{"compound": "monoclinic ordered SiSe1.5S0.5", "space_group": "No. 8", "system": "S-site vacancy, optimal growth conditions for forming the defect", "method": "r²SCAN+rVV10 with HSE06 band edges", "formation energy with Fermi level in mid gap [eV]": 1.46}